First-principles data

r2SCAN+D3(BJ) predicts that Lu2Y2GaN5 in R-3m, No. 166 has a volume of the unit cell (hexagonal axes) of 387.5 Å³, a number of atoms in the cell of 30 and a volume per atom of 12.92 Å³.

DFT-r2SCAN predicts that D022 MoNi3 has a volume of the unit cell of 92.45 Å³ and a number of formula units Z of 2.

DFT-r2SCAN gives FePt12Ga3 in P4/mmm, No. 123 a volume of the unit cell of 237.8 Å³ and a number of atoms in the cell of 16.

DFT-r2SCAN gives PdZn2Al in P63/mmc, No. 194 a volume of the unit cell of 122.5 Å³, a number of atoms in the cell of 8 and a volume per atom of 15.31 Å³.